Computed values

According to BLYP, Ca2MgS3 in P-3m1 has a Debye temperature derived from elastic moduli of 444.4 K.
According to PBEsol, PdCuTe4 in P2/m has a Debye temperature derived from elastic moduli of 229.7 K.
According to PET-OMat-S (machine-learned potential), TaMnPtRh in I-4m2 has a Debye temperature derived from elastic moduli of 328.3 K.
According to PBEsol, CdTiSeO6 in P-31c has a Debye temperature derived from elastic moduli of 452.9 K.
According to PBEsol, cubic zirconium mononitride has a Debye temperature derived from elastic moduli of 683.4 K. In experiments on it, the Debye temperature is 515 K (calorimetric).
According to r2SCAN+D3(BJ), gold monosulfide in P21/c has a Debye temperature derived from elastic moduli of 186.9 K.
According to HSE06, La4InGa3O12 in P-1 has a Debye temperature derived from elastic moduli of 474.9 K.
According to PBEsol, Zn3SnPb2As3Sb3 in Cm has a Debye temperature derived from elastic moduli of 191.4 K.
According to PET-OMAD-S (machine-learned potential), titanium aluminide in Pnma has a Debye temperature derived from elastic moduli of 547.3 K.
At the r2SCAN level, MgCdSn2P4 in I-4 shows a Debye temperature derived from elastic moduli of 310.0 K.
According to PBEsol, Zr4WMn5 in P4/mmm (fixed Ti4WMn5 cell) has a Debye temperature derived from elastic moduli of 443.4 K.
At the PBEsol level, BiCN2F in Cmcm shows a Debye temperature derived from elastic moduli of 343.2 K.
At the HSE06 level, BaAg2 in P6/mmm shows a Debye temperature derived from elastic moduli of 161.8 K.